| Crystal | Space group | Theory | Remark | Result |
|---|---|---|---|---|
| Ni2PtPd | P4/mmm, No. 123 | SCAN | - | magnetic moment per formula unit 2.63 μB |
| FeCoB2 | Imma, No. 74 | PBE | another spin order may be lower | total magnetic moment per formula unit 1.32 μB |
| TaV2O6N | Pa-3, No. 205 | r2SCAN | - | magnetic moment per formula unit 0.00 μB |
| NaFeTc2O8 | C2/m, No. 12 | r2SCAN+U | - | M_tot per f.u. 3.0 μB |
| Ca2ZnSe3 | Cc | r2SCAN+rVV10 | - | magnetic moment per formula unit 0.00 μB |
| Zn3AlCrN4 | P2/m, No. 10 | r2SCAN | - | magnetic moment per formula unit 0.00 μB |
| Co2B | Fddd | r2SCAN | - | net magnetic moment 2.75 μB/formula unit |
| TiMnRu2 | Fm-3m | r2SCAN | - | magnetic moment per formula unit 0.00 μB |
| RbLa2Te3 | P-3m1, No. 164 | r2SCAN | - | net magnetic moment 0.00 μB per formula unit |
| CoCuCrS4 | P222, No. 16 | HSE06 | doubtful; another spin order may be lower | magnetic moment 2.00 μB per formula unit |
| Fe2IrRh6 | C2/m | LDA | other calculations of this phase find no net moment | magnetic moment 5.42 μB/formula unit |
| TaCo2As12 | C2/c, No. 15 | PBE | - | magnetic moment 0.00 μB/formula unit |
| Ba2SrCl6 | P-62m, No. 189 | r2SCAN+rVV10 | - | net moment per formula unit 0.00 μB |
| Cs2ZnNi3S4 | C222, No. 21 | PBEsol | the magnetic order is undecided | net magnetic moment 0.00 μB/formula unit |
| Y3Fe2Ge7 | Cmmm | r2SCAN | - | M_tot per f.u. 0.00 μB |
| Th3Sn2N | P4/mbm, No. 127 | r2SCAN | - | net magnetisation 0.00 μB per formula unit |
| MnAt2 | P-3m1, No. 164 | r2SCAN+rVV10 | - | magnetic moment 0.00 μB/formula unit |
| Co2RhAl3 | P4/mmm, No. 123 | mBEEF | other calculations of this phase find no net moment | total spin moment 0.56 μB/formula unit |
| LiCd(OH)3 | R3c, No. 161 | r2SCAN+D4 | - | total magnetic moment 0.00 μB per formula unit |
| Ba4CaTeO8 | Cmmm | r2SCAN+rVV10 | - | net moment 0.00 μB/formula unit |
| KPb3BiO5 | P4/nmm, No. 129 | r2SCAN+rVV10 | - | total magnetic moment 0.00 μB per formula unit |
| Th6OsCl15 | Im-3m, No. 229 | r2SCAN+rVV10 | - | net moment 1.00 μB/formula unit |
| Sr6MgCu22 | Fm-3m, No. 225 | r2SCAN | the magnetic order is undecided | magnetic moment per formula unit 0.75 μB |
| Be4PoTe3 | I-42m | HSE06+D3 | - | total magnetic moment 0.00 μB/formula unit |
| La4AgMnO8 | Cmmm, No. 65 | r2SCAN | - | net moment per formula unit 0.00 μB |
| FeVO4 | Cmmm, No. 65 | rSCAN | doubtful: the run may have ended in a false, metastable or unconverged electronic or spin state; other calculations of this phase find no net moment | magnetic moment 2.11 μB/formula unit |
| ErNiSb | P6_3/mmc, No. 194 | r2SCAN | 4f moments left out | total magnetic moment 0.00 μB per formula unit |
| BiSc3(BO3)4 | R-3, No. 148 | r2SCAN | - | total spin moment per formula unit 0.00 μB |
| CrNi5P | P4/mmm, No. 123 | r2SCAN | - | total spin moment per formula unit 3.13 μB |
| AcAl2Sn2 | I4/mmm, No. 139 | r2SCAN | - | total magnetic moment 0.00 μB/formula unit |
| L10 NiPt | - | r2SCAN | - | total magnetic moment 1.28 μB per formula unit |
| Co2NiGa | P4/mmm | SCAN+rVV10 | other calculations of this phase find no net moment | net moment 3.12 μB/formula unit |